First-principles data

We ran r²SCAN+rVV10 on InMg2BiTe2 (space group P3m1) and found that its magnetic moment per formula unit is 0.00 μB.
When Mn2ZnS4 (space group Fd-3m) is calculated with revPBE, the magnetic moment per formula unit is 4.00 μB.
When Mn3Cu2O8 (space group C2/m) is calculated with hybrid DFT (HSE06), the magnetic moment per formula unit is 7.00 μB.
We ran DFT (r2SCAN) on Ti4Si (space group P4/nmm) (remark: the magnetic order is undecided) and found that its magnetic moment per formula unit is 0.5 μB.